Simulation summary

1. MgRu2Se5 (P6_3/mmc, no. 194): r2SCAN+rVV10 mean atomic volume 20 A^3/atom
2. Nb2VCo3 (P6_3/mmc, no. 194): r2SCAN D_calc 8.64 g/cm3
3. C15H15MnN4O5 (P-1, no. 2): r2SCAN+rVV10 energy above the convex hull 241 meV/atom, cohesive energy of the solid 4.98 eV per atom, D_calc 1.66 g/cm3
4. BaCo2O4 (Pmmn, no. 59): r2SCAN with spin–orbit coupling r2SCAN Eg w/ SOC 1.67 eV
5. CaCoAs2 (P4/nmm, no. 129): r2SCAN Co NQCC (absolute value) 18.6 MHz, highest pure quadrupole resonance frequency of cobalt 3.95 MHz
6. BeAg2SiTe3S (P1, no. 1): r2SCANh calculated VBM–CBM gap 2.1 eV
7. Ca5Ga2Sb6 (Pbam, no. 55), antimony-site germanium, site 4h at 0.02 0.4 0.5: HSE06 (remark: further charges may be stable) acceptor ionization energy (0/1-) 0.18 eV, E_CBM - E(0/1-) 0.19 eV
8. Y6Ge2PTe3 (C2/m, no. 12): r2SCAN+rVV10 average Bader charge of Y 1.75 e, average Bader charge of Ge -2.12 e, average Bader charge of P -2.00 e, average Bader charge of Te -1.41 e